DFT results

titanium copper gold silicide Ti2CuAuSi2 (Pmn21), (120) surface plane, slab: large by BEEF-vdW, on RPBE's structures → H adsorption energy (BEEF-vdW) -0.11 eV
Al3MoO6 (Pna21) by r²SCAN+U → ρ_calc 4.47 g/cm3, E_compound − E_competing phases 53 meV per atom
SrCo2(PO4)2 (P-1), 600 K by r²SCAN+U → phonon frequency below which 50% of the heat is carried for a grain size of 100 nm 46 1/cm, phonon frequency below which 90% of the heat is carried for a grain size of 100 nm 142 1/cm
gadolinium aluminum hydride GdAlH6 (R-3m) by HSE06 → theoretical min. direct gap 3.36 eV
amorphous Hf–Y–Si–O–N (21.9 at.% Hf, 12.4 at.% Y, 3.4 at.% Si, 48.6 at.% O and 13.7 at.% N) by r²SCAN+rVV10 (remark: a learned potential made the glass; this method failed its lab check; its conductivities tend to be low) → diffuson thermal conductivity (Allen-Feldman) at 300 K 0.802 W m⁻¹ K⁻¹, thermal diffusivity κ/(ρc) at 300 K 0.335 mm²/s
C10H6Br2N2O4 (P-1) by HSE06+D3 → theoretical Eg^dir 2.316 eV
K2H(BH4) (Imm2) by r2SCAN → V/N 14.0 Å³/atom
AgAlGeS4 (I-4) by r2SCAN → Pugh's ratio B/G 2.20, longitudinal wave velocity 4.31 km s⁻¹, shear wave velocity 2.29 km s⁻¹, average elastic wave velocity vm 2.56 km s⁻¹, Debye temperature θD 269 K, lower limit of lattice thermal conductivity 0.62 W m⁻¹ K⁻¹